Calculated properties

At the HSE06 with spin–orbit coupling level, electrons in MgCdSi2P4 [I-4] shows a thermopower S with 1e+18 carriers/cm³ at 900 K of -546 μV K⁻¹, a thermopower S with 1e+19 carriers/cm³ at 900 K of -352 μV K⁻¹, a thermopower S with 1e+20 carriers/cm³ at 900 K of -188 μV K⁻¹ and a thermopower S with 1e+21 carriers/cm³ at 900 K of -89 μV K⁻¹.